[r2SCAN] zircon-type ThGeO4: magnetic moment = 0.00 μB per formula unit